Simulation summary

CuIn₂AsSe₂ (space group I4̄m2) (+3% biaxial strain in the (001) plane) was studied in PBEsol, where its volume equals 26.0 Å³/atom. Within r2SCAN, Ca2RhP (space group Amm2) is found to have a mean Bader charge (Ca) of 1.35 e, a mean Bader charge (Rh) of -1.32 e and a mean Bader charge (P) of -1.38 e. Within HSE06, Mg₂Zn₃S₂Se₃ (space group Imm2) (-1% biaxial strain in the (010) plane) is found to have a longest distance from Mg to its first shell of neighbours of 2.541 Å and a strain normal to the (010) plane of 0.803 %. CaY₂Sb₂ (space group P4/mbm) was studied in r2SCAN+rVV10 (remark: metallic, and in good metals electrons carry most of the heat), where its bulk over shear modulus equals 1.47, its longitudinal sound speed equals 4.67 km/s, its transverse sound speed equals 2.79 km/s, its mean sound speed equals 3.08 km/s, its Debye temperature equals 301 K and its minimum lattice thermal conductivity equals 0.61 W/(m K). Within r2SCAN+rVV10 and r2SCAN, MgCd₂Te₃ (space group Cc) (remark: signs depend on the cell's orientation) is found to have a piezoelectric stress coefficient (e11) of 0.09 C/m², a piezoelectric stress coefficient (e12) of -0.09 C/m², a piezoelectric stress coefficient (e13) of 0.00 C/m², a piezoelectric stress coefficient (e15) of 0.07 C/m², a piezoelectric stress coefficient (e24) of 0.07 C/m² and a piezoelectric stress coefficient (e26) of -0.09 C/m². CsFeF₄ (space group Pmma) was studied in r2SCAN+U, where its electrons per atom (filled shells, Cs 5p) equals 6.0, its band centre from the valence band top (filled shells, Cs 5p) equals -4.98 eV, its electrons per atom (filled shells, Fe 3d) equals 5.5, its band centre from the valence band top (filled shells, Fe 3d) equals -5.15 eV, its electrons per atom (filled shells, F 2p) equals 5.7 and its band centre from the valence band top (filled shells, F 2p) equals -2.16 eV. Within r2SCAN+U, BaCo2V2O8 (space group I41/acd) is found to have an energy above hull of 0.0 meV/atom and a density of 4.93 g/cm³. Within PBEsol, Au3NbSeTe3 (space group R3m) (remark: doubtful) is found to have a static dielectric constant of 11.6.